Simulation summary

Q: What does r2SCAN give for 99Ru Mössbauer spectroscopy of ruthenium diselenide [Pa-3]?
A: The Ru isomer shift δ (vs. Ru metal) is -0.56 mm/s, the Ru quadrupole coupling constant is -0.44 mm/s, the EFG tensor eigenvalue Vzz for Ru is -5.68 ×10²¹ V/m² and the quadrupole asymmetry parameter for ruthenium is 0.00.

Task: estimate the r2SCAN result for the 99Ru Mössbauer spectrum of La4Ru2Pd [Fdd2].
Answer: Ru isomer shift δ (vs. Ru metal) 0.03 mm/s, Ru quadrupole coupling constant -0.82 mm/s, EFG tensor eigenvalue Vzz for Ru -10.5 ×10²¹ V/m² and quadrupole asymmetry parameter for ruthenium 0.29

Q: What does r²SCAN+rVV10 give for the 99Ru Mössbauer spectrum of La3RuBr3 [I4132]?
A: The Ru isomer shift δ (vs. Ru metal) is 0.59 mm/s, the Ru quadrupole coupling constant is -0.54 mm/s, the EFG tensor eigenvalue Vzz for Ru is -6.99 ×10²¹ V/m² and the quadrupole asymmetry parameter for ruthenium is 0.00.

Q: What does r2SCAN give for 99Ru Mössbauer spectroscopy of CuRuLa2N [P4/mmm]?
A: The Ru isomer shift δ (vs. Ru metal) is 0.00 mm/s, the Ru quadrupole coupling constant is -1.44 mm/s, the EFG tensor eigenvalue Vzz for Ru is -18.6 ×10²¹ V/m² and the quadrupole asymmetry parameter for ruthenium is 0.00.

Q: What does r2SCAN give for the 99Ru Mössbauer spectrum of Ti2RuRh9 [P4/mmm]?
A: The Ru isomer shift δ (vs. Ru metal) is -0.09 mm/s, the Ru quadrupole coupling constant is -0.02 mm/s, the EFG tensor eigenvalue Vzz for Ru is -0.29 ×10²¹ V/m² and the quadrupole asymmetry parameter for ruthenium is 0.00.

Task: estimate the r2SCAN result for the 99Ru Mössbauer spectrum of Sr2TiRuO6 [I4/m].
Answer: Ru isomer shift δ (vs. Ru metal) -0.20 mm/s

Task: estimate the r2SCAN result for 99Ru Mössbauer spectroscopy of Ga5RuSc6 [Cmmm].
Answer: Ru isomer shift δ (vs. Ru metal) -0.14 mm/s, Ru quadrupole coupling constant 0.19 mm/s, EFG tensor eigenvalue Vzz for Ru 2.40 ×10²¹ V/m² and quadrupole asymmetry parameter for ruthenium 0.34

Q: What does r2SCAN give for 99Ru Mössbauer spectroscopy of RuY5Si2 [Pbam]?
A: The Ru isomer shift δ (vs. Ru metal) is 0.33 mm/s, the Ru quadrupole coupling constant is -1.11 mm/s, the EFG tensor eigenvalue Vzz for Ru is -14.4 ×10²¹ V/m² and the quadrupole asymmetry parameter for ruthenium is 0.52.

Task: estimate the r2SCAN result for the 99Ru Mössbauer spectrum of Y5RuIn4 [P4/mmm].
Answer: Ru isomer shift δ (vs. Ru metal) -0.12 mm/s, Ru quadrupole coupling constant 0.40 mm/s, EFG tensor eigenvalue Vzz for Ru 5.11 ×10²¹ V/m² and quadrupole asymmetry parameter for ruthenium 0.00

Task: estimate the r2SCAN result for 99Ru Mössbauer spectroscopy of Al3RuLa3Ge2 [P-62m].
Answer: Ru isomer shift δ (vs. Ru metal) -0.21 mm/s, Ru quadrupole coupling constant -0.33 mm/s, EFG tensor eigenvalue Vzz for Ru -4.29 ×10²¹ V/m² and quadrupole asymmetry parameter for ruthenium 0.00

Q: What does r2SCAN give for 99Ru Mössbauer spectroscopy of Ru4NdP12 skutterudite?
A: The Ru isomer shift δ (vs. Ru metal) is -0.21 mm/s, the Ru quadrupole coupling constant is 0.61 mm/s, the EFG tensor eigenvalue Vzz for Ru is 7.82 ×10²¹ V/m² and the quadrupole asymmetry parameter for ruthenium is 0.00.

Task: estimate the r²SCAN+rVV10 result for 99Ru Mössbauer spectroscopy of RuCaF6 [C2/m].
Answer: Ru isomer shift δ (vs. Ru metal) -0.31 mm/s, Ru quadrupole coupling constant 1.68 mm/s, EFG tensor eigenvalue Vzz for Ru 21.7 ×10²¹ V/m² and quadrupole asymmetry parameter for ruthenium 0.09

Q: What does r2SCAN give for the 99Ru Mössbauer spectrum of CaRuB [P-6m2]?
A: The Ru isomer shift δ (vs. Ru metal) is 0.10 mm/s, the Ru quadrupole coupling constant is 0.48 mm/s, the EFG tensor eigenvalue Vzz for Ru is 6.22 ×10²¹ V/m² and the quadrupole asymmetry parameter for ruthenium is 0.00.

Q: What does r2SCAN give for the 99Ru Mössbauer spectrum of GdY2Mg3Ru2Pt [Amm2]?
A: The Ru isomer shift δ (vs. Ru metal) is 0.10 mm/s, the Ru quadrupole coupling constant is 0.22 mm/s, the EFG tensor eigenvalue Vzz for Ru is 2.87 ×10²¹ V/m² and the quadrupole asymmetry parameter for ruthenium is 0.30.

Q: What does r2SCAN give for 99Ru Mössbauer spectroscopy of Ru2Sc2Y [P4/mbm]?
A: The Ru isomer shift δ (vs. Ru metal) is -0.02 mm/s, the Ru quadrupole coupling constant is -0.62 mm/s, the EFG tensor eigenvalue Vzz for Ru is -8.00 ×10²¹ V/m² and the quadrupole asymmetry parameter for ruthenium is 0.26.

Task: estimate the r2SCAN result for 99Ru Mössbauer spectroscopy of AlRuMnTa [P4mm].
Answer: Ru isomer shift δ (vs. Ru metal) -0.20 mm/s, Ru quadrupole coupling constant -0.48 mm/s, EFG tensor eigenvalue Vzz for Ru -6.18 ×10²¹ V/m² and quadrupole asymmetry parameter for ruthenium 0.05